Simulation summary

Task: estimate the DFT (PBE) result for Zr2Ti2VN5 (R-3m).
Answer: cell volume V (hexagonal axes, 30 atoms) 315.1 Å³

Q: What does DFT (r2SCAN) give for Sr2Pd4Ge3As (P-4m2)?
A: The volume of the unit cell (10 atoms) is 199.2 Å³ and the volume per atom is 19.92 Å³.